Calculations on a vertical Mo0.75W0.25S2/MoS2 heterostructure of monolayers with r2SCAN+rVV10 with HSE06 band edges yield a CBO (Mo0.75W0.25S2 relative to MoS2) of 0.0828 eV.
With DFT (r2SCAN), we obtain for Hf12In3Mg (space group P4/mmm, No. 123) an interband imaginary permittivity ε″ at 3 eV of 13 and an interband imaginary permittivity ε″ at 5 eV of 6.8.
Calculations on Zn(dca)2 (space group Pnma, No. 62) with r2SCAN+rVV10 and r2SCAN yield a phonon frequency ω of the mode with the highest Raman intensity of 2346 1/cm, a percentage share of the strongest Raman line in the spectrum's area of 16, a Raman scattering efficiency S of the strongest mode of 180 ×10⁻⁹ per cm per sr, a total Raman scattering efficiency S of 1100 ×10⁻⁹ per cm per sr and a ⟨ε∞⟩ of 2.76.
Calculations on AlCaGa2Zn (space group I-4m2, No. 119) with DFT (r2SCAN) yield a 3p orbital population per Al atom (occupied states) of 2.4 and a barycentre of the filled part of the Al 3p band referenced to the Fermi energy of -3.94 eV.
Calculations on CaNiSi2 (space group P6_3/mmc, No. 194) with DFT (r2SCAN) yield a heat of formation of -0.60 eV per atom.
Calculations on CaNb2O8Zr (space group I-4m2, No. 119) (+3% shear, axes [110] and [001]) with hybrid DFT (HSE06) yield a mean distance to the closest neighbouring atom of 1.895 angstrom, a minimum first-shell distance around Zr of 2.159 angstrom and a distance from zirconium to the furthest atom in its first coordination sphere of 2.456 angstrom.
Calculations on Pt14VZn (space group P4/mmm, No. 123) with r2SCAN+rVV10 yield a mean density of states in a window of roughly ±0.4 eV centred on EF of 1.025 states/eV per atom.
Calculations on Ba2CuTe3 (space group P-4m2, No. 115) with DFT (r2SCAN) yield a volumetric mass density of 5.39 g/cm3, an energy relative to competing phases of 188 meV per atom, an E_coh of 3.72 eV per atom and a total DOS at the Fermi energy of 0.93 per eV per atom.
With HISS, we obtain for AlCu4Ta (space group F-43m, No. 216) a mean density of states in a window of roughly ±0.2 eV centred on EF of 0.657 states/eV per atom.
With DFT (r2SCAN), we obtain for NdSnZn3 (space group I4mm, No. 107) a B0 of 75 GPa.
With r2SCAN with HSE06 band edges, we obtain for N on Mo's site in MgMoN2 (space group P63/mmc) a luminescence band width at 300 K for capture of a hole by the defect with charge -2 of 0.26 eV.
Calculations on the rhombohedral AlF3(10-14)/cubic ZnSe(110) interface with r2SCAN+rVV10 yield a W_sep of 0.53 J m⁻², a d_min (film–substrate) of 2.08 angstrom and a potential step due to the interface dipole of 1.84 eV.
Calculations on Au2InSn (space group Pm) (Pm order with 100% unlike pairs) with DFT (LDA) yield a mean density of states in a window of roughly ±0.4 eV centred on EF of 0.394 states/eV per atom.
Calculations on CePa8 (space group I4/mmm, No. 139) with DFT (r2SCAN) yield a lightness (L*) of 88, a redness (a*) of -1, a CIELAB b* (+ yellow, − blue) of 2 and a metric chroma C*ab of 2.
Calculations on BaBr4Mn (space group I4_1/amd, No. 141) with r2SCAN+U+rVV10 yield a largest spin magnetic moment in an atom-centered sphere of 4.42 μB.
With r2SCAN+rVV10, we obtain for Nb2S6Ti (space group P6_3/mcm, No. 193) a B0 of 47 GPa.